DFT results

Formula, Space group, Case, Functional, Remark, Result
In2BaTe4, "Cccm, No. 66", -, HSE06 + spin-orbit coupling, -, σaa/τ at zero doping and T = 900 K 0.0012 ×10¹⁸ per Ω m s; undoped electrical conductivity over relaxation time along the b axis at 900 K 0.00072 ×10¹⁸ per Ω m s; relaxation-time-normalized electrical conductivity of the undoped crystal parallel to the c axis at 900 K 0.00074 ×10¹⁸ per Ω m s
Pt2SrSbAs, "P4/nmm, No. 129", -, r2SCAN, -, formation enthalpy -0.88 eV atom⁻¹
calcium selenogallate, "I422, No. 97", antisite Ga on the Se sublattice (Ga_Se), r2SCAN+rVV10 with HSE06 band edges, further charges may be stable, emission linewidth at 300 K for hole capture by the 0 charge state 0.47 eV
β-gallia, "C2/m, No. 12", "Na-on-Ga substitution (Na_Ga), 4i Wyckoff site with reduced coordinates (0.34, 0, 0.19)", HSE06, -, (2-/-) defect level above the top of the valence band 1.47 eV; (2-/-) defect level below the bottom of the conduction band 2.74 eV
NaMnBrF2, P21/m, -, r2SCAN+U, -, energy above the convex hull 55 meV atom⁻¹; mass density 3.64 g/cm³
InSbTe3, R3m, -, r2SCAN+rVV10, -, "hole effective mass in the ab plane 0.37 m_e; c-axis hole mass mh,c 0.44 m_e"
SiPO5H, "C2/c, No. 15", -, r2SCAN, -, formation enthalpy -2.33 eV atom⁻¹
Ga7Cu4Sc3, "C2/m, No. 12", -, r2SCAN, -, DOS at the Fermi level 0.27 per eV per atom
Ba3Pt2Zn, Pnma, -, r2SCAN, -, DOS at the Fermi level 0.47 per eV per atom
C11H18O3S2, C2, -, r2SCAN+rVV10, -, elastic constant C11 21.5 GPa; elastic constant C12 6.2 GPa; elastic constant C13 7.5 GPa; elastic constant C22 24.2 GPa; elastic constant C23 5.4 GPa; elastic constant C33 18.0 GPa
Sn2Cd2AsSb3, "C2, No. 5", biaxially strained by -2.25% in the (100) plane, r2SCANh, -, calculated lowest direct bandgap 0.227 eV
"platinum (110)/germanium (111) junction, lattice match 4", -, -, r2SCAN+rVV10, -, d_min (film–substrate) 2.34 angstrom; dipole potential step across the interface 0.596 eV